Simulation summary

1. B2 AgMg (Pm-3m, cubic): r2SCAN unit cell volume 35.90 Å³, number of atoms in the cell 2, volume per atom 17.95 Å³
2. Al3As7Ga4 (R3m, rhombohedral): PBE cell volume V (hexagonal axes) 993.8 Å³, number of atoms in the cell 42, volume per atom 23.66 Å³
3. CrRh6Pt (P4/mmm): SevenNet-l3i5 (machine-learned potential) unit cell volume (Z = 1) 113.3 Å³
4. C4N2Nb3Ta3 (Pm, monoclinic): PET-OMAD-S (machine-learned potential) unit cell volume 140.9 Å³, number of formula units Z 1
5. BiKSe2 (Fdd2, orthorhombic): r²SCAN+rVV10 cell volume 1013 Å³, number of formula units Z 8, volume per atom 31.66 Å³
6. GaNa3 (P4/mmm, tetragonal): PET-OMat-S (machine-learned potential) (remark: doubtful: it relaxed to a cell whose proportions differ from the given one's by over 8%) unit cell volume 115.5 Å³, number of formula units Z 1
7. Si9Sn (Imm2, orthorhombic): r2SCAN unit-cell volume 427.6 Å³, number of formula units Z 2
8. In2Al3SbAs4 (Cm): PBE+D3(BJ) volume of the conventional unit cell 521.7 Å³, number of formula units Z 2
9. BPS4 (I222): CHGNet 0.3.0+D3(BJ) (machine-learned potential) (remark: doubtful: it relaxed to a cell whose proportions differ from the given one's by over 8%) conventional cell volume (12 atoms) 238.7 Å³
10. ordered Cd0.5Zn0.5CuO2 (Imm2, orthorhombic): rev-vdW-DF2 cell volume (16 atoms) 208.4 Å³
11. CdCsNaS2 (P3m1, trigonal): MS2 volume of the unit cell (5 atoms) 142.3 Å³
12. Hf4NiRh (F-43m, cubic): r2SCAN volume of the unit cell (96 atoms) 1784 Å³
13. BeMg3S4 (Pmn2_1, orthorhombic): r2SCAN cell volume V (Z = 2) 326.1 Å³
14. Ba4H14Mg3 (P-62m, hexagonal): r2SCAN unit cell volume 315.8 Å³, number of atoms in the cell 21, volume per atom 15.04 Å³
15. AgHgInS3SeZn (P222_1, orthorhombic): r2SCAN conventional cell volume 388.5 Å³, number of formula units Z 2, volume per atom 24.28 Å³
16. Al2BiO6Sc (R32, rhombohedral): PBE volume of the conventional unit cell (hexagonal axes) 313.3 Å³, number of atoms in the cell 30, volume per atom 10.44 Å³
17. Al9CrSi5Sn3 (P-62m, hexagonal): PBE cell volume 327.4 Å³, number of formula units Z 1, volume per atom 18.19 Å³
18. Gd2S4Zn (Pc, monoclinic): PBE unit cell volume (14 atoms) 311.4 Å³, volume per atom 22.24 Å³
19. Ge4Hf3TiZr4 (I-42m, tetragonal): r²SCAN+SOC volume of the unit cell 466.9 Å³, number of formula units Z 2
20. AlNaTe2 (I-4m2, tetragonal): r²SCAN+rVV10 unit cell volume (8 atoms) 240.8 Å³, volume per atom 30.10 Å³
21. Ba2BiRh3 (R-3m, rhombohedral): r2SCAN unit cell volume (hexagonal axes) 410.2 Å³, number of atoms in the cell 18, volume per atom 22.79 Å³
22. rutile (titanium(IV) oxide): vdW-DF2 conventional cell volume 66.42 Å³, number of formula units Z 2
23. CdMg2Se4Zn (Cm, monoclinic): PBEsol unit cell volume 410.1 Å³, number of formula units Z 2
24. CsPd2Sb2 (C2/m, monoclinic): r2SCAN volume of the unit cell (Z = 2) 307.0 Å³, volume per atom 30.70 Å³